Computed values

hexagonal ZnSrOSe in P6_3mc, hexagonal by r2SCAN+rVV10 → O p character of the valence band edge 13 %